DFT results

* GdTaSi (P4/nmm): r2SCAN meta-GGA electrons per atom (filled shells, Si 3p) 3.0, band centre from the Fermi level (filled shells, Si 3p) -2.53 eV
* CsOsF8 (P4/nmm, #129): r2SCAN meta-GGA Neel temperature 1.9 K, mean field temperature 6.8 K, Curie Weiss temperature -6.3 K, magnon bandwidth 3.7 meV, fastest magnon speed 2.6 km/s, slowest magnon speed 0.41 km/s